Simulation summary

r2SCAN meta-GGA predicts that Li$_3$Au (Fm$\bar{3}$m) has an imaginary part of the interband dielectric function at 3 eV of 0.88 and an imaginary part of the interband dielectric function at 5 eV of 3.7. r²SCAN+rVV10 gives a-Bi$_{20.9}$Pb$_{15.1}$Zr$_{5.9}$O$_{58.2}$ (remark: a learned potential made the glass; the cells have voids; this method failed its lab check; its conductivities tend to be low) an Allen-Feldman thermal conductivity at 100 K of 0.222 W/mK, an Allen-Feldman thermal conductivity at 150 K of 0.294 W/mK, an Allen-Feldman thermal conductivity at 200 K of 0.346 W/mK, an Allen-Feldman thermal conductivity at 250 K of 0.381 W/mK, an Allen-Feldman thermal conductivity at 400 K of 0.433 W/mK and an Allen-Feldman thermal conductivity at 500 K of 0.448 W/mK. r2SCAN meta-GGA gives CaPd$_2$Ga$_3$ (P6/mmm) a bare Drude plasma energy of 5.80 eV, a smallest principal value of unscreened ħω_p of 5.73 eV, a first (lowest) plasmon energy of 13.03 eV, a plasmonic quality factor −ε$_1$/ε$_2$ at 633 nm of 0.87, an α$_s$ (opaque sample) of 32 % and a T$_{vis}$ of a 10 nm film of 44 %. PBEsol+DMFT predicts that FeIr7 (Fm-3m) (remark: not the ground state) has a maximum dynamically screened moment of a d shell in the paramagnetic state of 1.345 Bohr magnetons, a maximum equal-time d-shell moment of 2.228 Bohr magnetons and an effective mass enhancement of 1.428. r2SCAN meta-GGA predicts that EuSn (Cmcm) has a Eu rms displacement from equilibrium along a, ⟨u_a²⟩^(1/2), at 298 K of 0.105 Å, a b-axis RMS displacement of Eu at 298 K of 0.107 Å, a root-mean-square displacement of europium along the c axis at 298 K of 0.112 Å, a Sn rms displacement from equilibrium along a, ⟨u_a²⟩^(1/2), at 298 K of 0.110 Å, a b-axis RMS displacement of Sn at 298 K of 0.106 Å and a root-mean-square displacement of tin along the c axis at 298 K of 0.098 Å. r²SCAN+rVV10 gives K$_2$CuAsCl$_6$ (C2) a distance to the convex hull of 23 meV per atom, a cohesive energy of 3.09 eV/atom and a mass density of 2.88 g/cm3. r2SCAN meta-GGA gives LaYGa$_2$ (P4/mmm) a σ$_{abs}$/V for a small spherical nanoparticle in water at λ = 400–700 nm of 14 μm²/μm³ and a σ$_{abs}$/V for a small spherical nanoparticle in water at λ = 700–1350 nm of 3.4 μm²/μm³. r²SCAN+rVV10 predicts that Fr$_2$CdS$_2$ (Ibam) has a n(Cd 4d) per atom summed over filled states of 10, a DOS-weighted average of E − E$_{VBM}$ over occupied Cd 4d states of -7.35 eV, a n(S 3p) per atom summed over filled states of 5.3 and a DOS-weighted average of E − E$_{VBM}$ over occupied S 3p states of -0.97 eV. r2SCAN meta-GGA gives La$_2$IrSi (Amm2) a DOS(E$_F$) (with SOC) of 0.87 per eV per atom and a cohesive energy including spin-orbit coupling of 5.51 eV/atom. HSE06 hybrid DFT predicts that Cs$_4$HgP$_2$ (R$\bar{3}$m) has a calculated bandgap of 1.48 eV. r2SCAN meta-GGA gives Y$_2$Ni$_4$GeSb$_3$ (P$\bar{4}$m2) an optical dielectric constant (real part, 633 nm) of 2.2 and an imaginary part of the dielectric function at 633 nm of 17. r²SCAN+U+rVV10 gives Cs$_2$VCl$_5$F (I4mm) a distance to the convex hull of 2 meV per atom and a mass density of 3.35 g/cm3.